Calculated properties

DFT-r2SCAN run on MnNi6Ge4Si2 [P6/mmm] finished: net magnetic moment = 0.00 μB per formula unit
r²SCAN+rVV10 run on HfCO4 [P-1, #2] finished: net magnetic moment = 0.00 μB per formula unit
r²SCAN+rVV10 run on ScAlSb2O6 [P2_1/c, #14] finished: net magnetic moment = 0.00 μB per formula unit
DFT-HSE06 run on CuFe3O6 [Ia-3, #206] finished: net magnetic moment = 0.00 μB per formula unit